Simulation summary

Compound & Space group & Functional & Result \\
\hline
La4Ir2Sn3Ge2 & C2/m & r²SCAN & volume of the unit cell (Z = 2) 565.8 Å³ \\
RbNpO$_{3}$ & Pm$\bar{3}$m, cubic & r²SCAN+U & volume of the conventional unit cell 80.20 Å³; number of formula units Z 1 \\
Ba$_{2}$WS$_{5}$ & C2/m, monoclinic & r²SCAN & unit cell volume 896.3 Å³; number of formula units Z 4; volume per atom 28.01 Å³ \\
Al$_{4}$PAsBiSb & Pm, monoclinic & PET-OMAD-S (machine-learned potential) & volume of the conventional unit cell (16 atoms) 411.7 Å³ \\
InGa2Al3As6 & P3m1 & HSE & unit cell volume 284.9 Å³; number of atoms in the cell 12 \\
BaSmMn$_{2}$O$_{6}$ & Imm2, orthorhombic & r²SCAN & cell volume (Z = 2) 234.0 Å³ \\
MgGaB$_{4}$ & P6/mmm, hexagonal & GGA-PBEsol & cell volume V (Z = 1) 55.79 Å³ \\
NaMgF3 & I4/mcm & r²SCAN & volume of the unit cell 226.8 Å³; number of atoms in the cell 20 \\
wurtzite AlAs & P63mc & GGA-PBEsol & cell volume 91.58 Å³; number of formula units Z 2 \\
AgCu$_{2}$N & P4/mmm, tetragonal & GGA-PBEsol & unit cell volume 60.25 Å³; number of formula units Z 1; volume per atom 15.06 Å³ \\
MgPb$_{3}$Te$_{2}$SSe & P1, triclinic & GGA-PBEsol & unit-cell volume 224.4 Å³; number of atoms in the cell 8 \\
Pt$_{4}$SiGe$_{3}$ & Pm, monoclinic & r²SCAN+SOC & unit cell volume 128.5 Å³; number of formula units Z 1 \\
MoRuCu & I4mm & AM05 & cell volume V 80.18 Å³; number of formula units Z 2 \\
ordered BiGa$_{0.5}$Al$_{0.5}$Sb$_{2}$ & I$\bar{4}$2m, tetragonal & LDA & volume of the conventional unit cell (16 atoms) 549.4 Å³ \\
Cu$_{7}$In$_{8}$SnS$_{16}$ & I$\bar{4}$, tetragonal & r²SCANh & volume of the unit cell (64 atoms) 1424 Å³ \\
RbCl & Pm-3m & GGA-PBEsol & conventional cell volume (2 atoms) 58.74 Å³ \\
inverse perovskite Sc$_{3}$InC & - & GGA-PBEsol & volume of the conventional unit cell 91.19 Å³; number of formula units Z 1 \\
Rb2CO3 & P21/c & LAK & unit cell volume (24 atoms) 419.3 Å³ \\
MgAg2GeS4 & I-42m & GGA-PBEsol & volume of the unit cell 350.0 Å³; number of formula units Z 2; volume per atom 21.88 Å³ \\
MnO & Cm & r²SCAN & unit cell volume (Z = 6) 154.5 Å³; volume per atom 12.87 Å³ \\
Ga2Al2In3P7 & Imm2 & HSE & unit cell volume (28 atoms) 631.1 Å³ \\
CaB$_{2}$C$_{2}$ & I4/mcm, tetragonal & PBEsol+D3 & conventional cell volume (20 atoms) 203.8 Å³ \\
SSeSn$_{3}$Te & #44 & r²SCAN & volume of the conventional unit cell 344.7 Å³; number of formula units Z 2 \\
Ti3Fe4In & P4/mmm & r²SCAN & unit-cell volume 105.7 Å³; number of atoms in the cell 8 \\